First-principles data

[r2SCAN meta-GGA] Ti3V3Ga2 (space group R32): quadrupole coupling size (V) = 4.55 MHz, highest NQR line (V) = 0.962 MHz, field gradient Vzz (Ga) = -0.94 ×10²¹ V/m², field gradient's asymmetry (Ga) = 0.00, quadrupole coupling size (Ga) = 3.89 MHz, highest NQR line (Ga) = 1.95 MHz
[r2SCAN meta-GGA] Ca2IrN2 (space group I4/mmm): quadrupole coupling size (N) = 2.84 MHz, highest NQR line (N) = 2.13 MHz
[r2SCAN meta-GGA] olivine-type NaErGeO4: quadrupole coupling size (Ge) = 29.2 MHz, highest NQR line (Ge) = 4.51 MHz
[r2SCAN meta-GGA] V2AlSb3 (space group P-4m2): quadrupole coupling size (Al) = 7.83 MHz, highest NQR line (Al) = 2.35 MHz
[r2SCAN meta-GGA] Na3SbO3 (space group I-43m): quadrupole coupling size (Sb) = 371 MHz, highest NQR line (Sb) = 111 MHz, field gradient Vzz (O) = 7.47 ×10²¹ V/m², field gradient's asymmetry (O) = 0.04, quadrupole coupling size (O) = 4.63 MHz, highest NQR line (O) = 1.39 MHz
[r2SCAN meta-GGA] Th2AlH4 (space group I4/mcm): quadrupole coupling size (Al) = 8.88 MHz, highest NQR line (Al) = 2.66 MHz, field gradient Vzz (H) = 0.28 ×10²¹ V/m², field gradient's asymmetry (H) = 0.73, quadrupole coupling size (H) = 0.019 MHz, highest NQR line (H) = 0.018 MHz
[r2SCAN+rVV10] Cs2K2CdSb2 (space group R-3m): quadrupole coupling size (K) = 3.86 MHz, highest NQR line (K) = 1.93 MHz, field gradient Vzz (Cd) = -27.5 ×10²¹ V/m², field gradient's asymmetry (Cd) = 0.00, field gradient Vzz (Sb) = 15.7 ×10²¹ V/m², field gradient's asymmetry (Sb) = 0.00
[r2SCAN meta-GGA] Sc3Zr3CuTe2 (space group P-62m): quadrupole coupling size (Zr) = 24.9 MHz, highest NQR line (Zr) = 6.93 MHz, field gradient Vzz (Cu) = 6.51 ×10²¹ V/m², field gradient's asymmetry (Cu) = 0.00, quadrupole coupling size (Cu) = 34.7 MHz, highest NQR line (Cu) = 17.3 MHz
[r2SCAN meta-GGA] LiSrAlF6 (space group P21/c): quadrupole coupling size (Sr) = 43.6 MHz, highest NQR line (Sr) = 6.68 MHz, field gradient Vzz (Al) = -0.59 ×10²¹ V/m², field gradient's asymmetry (Al) = 0.91, quadrupole coupling size (Al) = 2.09 MHz, highest NQR line (Al) = 0.561 MHz
[r2SCAN meta-GGA] Hf2Zr2Pd (space group C2/m): quadrupole coupling size (Zr) = 16.8 MHz, highest NQR line (Zr) = 4.62 MHz, field gradient Vzz (Pd) = 4.91 ×10²¹ V/m², field gradient's asymmetry (Pd) = 0.23, quadrupole coupling size (Pd) = 78.4 MHz, highest NQR line (Pd) = 23.3 MHz
[r2SCAN meta-GGA] CaPd4Ag8 (space group I4/mmm): quadrupole coupling size (Pd) = 75.1 MHz, highest NQR line (Pd) = 20.8 MHz
[r2SCAN+rVV10] Ba2MgAl2Sb4 (space group C2/m): quadrupole coupling size (Mg) = 11.0 MHz, highest NQR line (Mg) = 3.29 MHz, field gradient Vzz (Al) = -1.47 ×10²¹ V/m², field gradient's asymmetry (Al) = 0.41, quadrupole coupling size (Al) = 5.22 MHz, highest NQR line (Al) = 1.52 MHz
[r2SCAN meta-GGA] Mg2Au5Zn (space group Pbam): quadrupole coupling size (Zn) = 7.60 MHz, highest NQR line (Zn) = 2.13 MHz
[r2SCAN+rVV10] La4GaBiO (space group Cmcm): quadrupole coupling size (Bi) = 133 MHz, highest NQR line (Bi) = 21.9 MHz, field gradient Vzz (O) = 0.09 ×10²¹ V/m², field gradient's asymmetry (O) = 0.29, quadrupole coupling size (O) = 0.053 MHz, highest NQR line (O) = 0.016 MHz
[r2SCAN meta-GGA] Ti2TaZn (space group P4/mmm): quadrupole coupling size (Ta) = 1185 MHz, highest NQR line (Ta) = 254 MHz, field gradient Vzz (Zn) = -4.58 ×10²¹ V/m², field gradient's asymmetry (Zn) = 0.00, quadrupole coupling size (Zn) = 13.5 MHz, highest NQR line (Zn) = 4.05 MHz
[r2SCAN+rVV10] La2I3Cl3 (space group P-6): quadrupole coupling size (Cl) = 11.9 MHz, highest NQR line (Cl) = 6.00 MHz
[r2SCAN meta-GGA] Ho4O4(BO3)Cl (space group P21/c): quadrupole coupling size (Cl) = 6.76 MHz, highest NQR line (Cl) = 3.43 MHz
[r2SCAN meta-GGA] Ca2RuAl3 (space group P63/mmc): quadrupole coupling size (Ru) = 58.5 MHz, highest NQR line (Ru) = 17.5 MHz, field gradient Vzz (Al) = -2.78 ×10²¹ V/m², field gradient's asymmetry (Al) = 0.48, quadrupole coupling size (Al) = 9.86 MHz, highest NQR line (Al) = 2.84 MHz
[r2SCAN meta-GGA] BaZn2AlSi (space group Imm2): quadrupole coupling size (Al) = 7.67 MHz, highest NQR line (Al) = 2.30 MHz, field gradient Vzz (Si) = -0.44 ×10²¹ V/m², field gradient's asymmetry (Si) = 0.82
[r2SCAN meta-GGA] CaScAg6 (space group C2/m): quadrupole coupling size (Sc) = 6.83 MHz, highest NQR line (Sc) = 1.46 MHz
[r2SCAN meta-GGA] Ag2ScInS4 (space group I-4): quadrupole coupling size (In) = 20.4 MHz, highest NQR line (In) = 3.40 MHz, field gradient Vzz (S) = 6.84 ×10²¹ V/m², field gradient's asymmetry (S) = 0.41, quadrupole coupling size (S) = 11.5 MHz, highest NQR line (S) = 5.90 MHz
[r2SCAN meta-GGA] TaNb4Cu4Si4 (space group I4/m): quadrupole coupling size (Nb) = 32.4 MHz, highest NQR line (Nb) = 5.36 MHz, field gradient Vzz (Cu) = -1.25 ×10²¹ V/m², field gradient's asymmetry (Cu) = 0.01, quadrupole coupling size (Cu) = 6.66 MHz, highest NQR line (Cu) = 3.33 MHz
[r2SCAN meta-GGA] NiPdPtCu (space group I-4m2): quadrupole coupling size (Pd) = 44.5 MHz, highest NQR line (Pd) = 13.3 MHz, field gradient Vzz (Cu) = -0.73 ×10²¹ V/m², field gradient's asymmetry (Cu) = 0.00, quadrupole coupling size (Cu) = 3.87 MHz, highest NQR line (Cu) = 1.93 MHz
[r2SCAN meta-GGA] MnPd12Cu6 (space group R-3): quadrupole coupling size (Cu) = 3.08 MHz, highest NQR line (Cu) = 1.75 MHz
[r2SCAN meta-GGA] BaZn2(SeO3)2Cl2 (space group R-3m): quadrupole coupling size (Zn) = 1.53 MHz, highest NQR line (Zn) = 0.460 MHz, field gradient Vzz (Se) = -34.5 ×10²¹ V/m², field gradient's asymmetry (Se) = 0.00, field gradient Vzz (Cl) = 12.1 ×10²¹ V/m², field gradient's asymmetry (Cl) = 0.00
[r2SCAN+U] MgMn3TiO8 (space group C2/m): quadrupole coupling size (Ti) = 33.6 MHz, highest NQR line (Ti) = 7.03 MHz
[r2SCAN+U] manganese chromate (space group P21/c): quadrupole coupling size (Cr) = 5.86 MHz, highest NQR line (Cr) = 3.06 MHz
[r2SCAN+rVV10] Rb3KTl4Cl8 (space group R-3m): quadrupole coupling size (K) = 0.321 MHz, highest NQR line (K) = 0.160 MHz
[r2SCAN meta-GGA] K3CaHAs2O8 (space group C2/m): quadrupole coupling size (H) = 0.022 MHz, highest NQR line (H) = 0.021 MHz, field gradient Vzz (As) = 3.49 ×10²¹ V/m², field gradient's asymmetry (As) = 0.52, quadrupole coupling size (As) = 26.2 MHz, highest NQR line (As) = 13.7 MHz
[r2SCAN meta-GGA] Na2CuZnF8 (space group Cmmm): quadrupole coupling size (Cu) = 5.24 MHz, highest NQR line (Cu) = 2.96 MHz, field gradient Vzz (Zn) = 2.03 ×10²¹ V/m², field gradient's asymmetry (Zn) = 0.93, quadrupole coupling size (Zn) = 5.98 MHz, highest NQR line (Zn) = 1.60 MHz
[r2SCAN meta-GGA] ZrPt2Cu (space group P4/mmm): quadrupole coupling size (Cu) = 30.1 MHz, highest NQR line (Cu) = 15.1 MHz
[r2SCAN meta-GGA] Ta4Nb4Pt (space group I4/mmm): quadrupole coupling size (Nb) = 40.0 MHz, highest NQR line (Nb) = 6.66 MHz